compound  space group  system  theory  remark  result
AgVOF4  P21/c  -  r²SCAN  -  Vzz(O) -1.21 ×10²¹ V/m²; O quadrupolar asymmetry parameter ηQ 0.39; magnitude of e²qQ/h at the O site 0.749 MHz; frequency of the uppermost O NQR line 0.219 MHz
Ba3Sb2O  Pbam  -  r2SCAN+rVV10  -  elastic constant C44 24.0 GPa; elastic constant C55 26.8 GPa; elastic constant C66 20.0 GPa
amorphous Ta0.6B0.4O2.1 on 4H-SiC  -  -  dielectric-dependent PBE0  a learned potential made the glass  computed gate dielectric bandgap 6.446 eV
Cs2SrPb2Se4  C2/m  -1.5% biaxial (001) strain at constant perpendicular cell length  r²SCAN  -  total energy per atom referenced to zero strain 2.661 meV/atom; mean biaxial stress (tension positive) -0.799 GPa